Formula	Space group	Functional	Remark	Result
CuIn$_{3}$P$_{2}$S$_{2}$	P$\bar{4}$m2	r2SCAN with spin–orbit coupling	The undoped crystal's own electrons and holes change the coefficient by 10 μV/K or more up to 10¹⁸ per cm³ at 300 K, up to 10¹⁹ at 600 K and up to 10²⁰ at 900 K, and the second set's often at heavier doping and lower temperature too. Those values, of which some even have their sign reversed, hang on the gap, and on giving electrons and holes the same relaxation time. r2SCAN usually makes a gap too narrow. HSE06 gives these bands a gap of 1.02 eV	intrinsic electrical conductivity divided by the relaxation time at 300 K 0.0097 ×10¹⁸ per Ω m s; intrinsic electrical conductivity divided by the relaxation time at 600 K 0.37 ×10¹⁸ per Ω m s; intrinsic electrical conductivity divided by the relaxation time at 900 K 1.4 ×10¹⁸ per Ω m s
InGa$_{2}$AlS$_{6}$	C2/c	r2SCAN with spin–orbit coupling	-	intrinsic electrical conductivity divided by the relaxation time at 900 K 0.00024 ×10¹⁸ per Ω m s
Zr$_{2}$TiPd$_{4}$Sb$_{4}$	I$\bar{4}$2m	HSE06 with spin–orbit coupling	-	intrinsic electrical conductivity divided by the relaxation time at 600 K 0.0037 ×10¹⁸ per Ω m s; intrinsic electrical conductivity divided by the relaxation time at 900 K 0.093 ×10¹⁸ per Ω m s
Zn$_{2}$SnGeAs$_{4}$	I$\bar{4}$	r2SCAN with spin–orbit coupling	The undoped crystal's own electrons and holes change the coefficient by 10 μV/K or more up to 10¹⁸ per cm³ at 600 K and up to 10¹⁹ at 900 K, and the second set's often at heavier doping and lower temperature too. Those values, of which some even have their sign reversed, hang on the gap, and on giving electrons and holes the same relaxation time. r2SCAN usually makes a gap too narrow. HSE06 gives these bands a gap of 0.82 eV	intrinsic σ/τ along the a axis at 300 K 0.00072 ×10¹⁸ per Ω m s; intrinsic σ/τ along the a axis at 600 K 0.073 ×10¹⁸ per Ω m s; intrinsic σ/τ along the a axis at 900 K 0.40 ×10¹⁸ per Ω m s; intrinsic σ/τ along c at 300 K 0.00070 ×10¹⁸ per Ω m s; intrinsic σ/τ along c at 600 K 0.071 ×10¹⁸ per Ω m s; intrinsic σ/τ along c at 900 K 0.38 ×10¹⁸ per Ω m s
tungsten disulphide (WS$_{2}$)	P$\bar{6}$m2	r2SCAN with spin–orbit coupling	The undoped crystal's own electrons and holes change the coefficient by 10 μV/K or more up to 10¹⁸ per cm³ at 900 K, and the second set's often at heavier doping and lower temperature too. Those values hang on the gap, and on giving electrons and holes the same relaxation time. r2SCAN usually makes a gap too narrow. HSE06 gives these bands a gap of 1.59 eV	intrinsic σ/τ along the a axis at 600 K 9.1e-05 ×10¹⁸ per Ω m s; intrinsic σ/τ along the a axis at 900 K 0.0080 ×10¹⁸ per Ω m s
Hg$_{2}$SnSiAs$_{4}$	I$\bar{4}$	r2SCAN with spin–orbit coupling	The undoped crystal's own electrons and holes change the coefficient by 10 μV/K or more up to 10¹⁹ per cm³ at 300 K, up to 10²⁰ at 600 K and up to 10²⁰ at 900 K, and the second set's often at heavier doping and lower temperature too. Those values, of which some even have their sign reversed, hang on the gap, and on giving electrons and holes the same relaxation time. r2SCAN usually makes a gap too narrow	intrinsic electrical conductivity divided by the relaxation time at 300 K 0.62 ×10¹⁸ per Ω m s; intrinsic electrical conductivity divided by the relaxation time at 600 K 1.7 ×10¹⁸ per Ω m s; intrinsic electrical conductivity divided by the relaxation time at 900 K 3.1 ×10¹⁸ per Ω m s
ordered GeSe$_{0.5}$S$_{0.5}$	R3m	HSE06 with spin–orbit coupling	-	intrinsic σ/τ along the a axis at 300 K 9.2e-06 ×10¹⁸ per Ω m s; intrinsic σ/τ along the a axis at 600 K 0.014 ×10¹⁸ per Ω m s; intrinsic σ/τ along the a axis at 900 K 0.20 ×10¹⁸ per Ω m s; intrinsic σ/τ along c at 600 K 0.026 ×10¹⁸ per Ω m s; intrinsic σ/τ along c at 900 K 0.36 ×10¹⁸ per Ω m s
Ca$_{2}$Bi$_{2}$Se$_{5}$	P$\bar{3}$m1	HSE06 with spin–orbit coupling	-	intrinsic electrical conductivity divided by the relaxation time at 600 K 0.0022 ×10¹⁸ per Ω m s; intrinsic electrical conductivity divided by the relaxation time at 900 K 0.038 ×10¹⁸ per Ω m s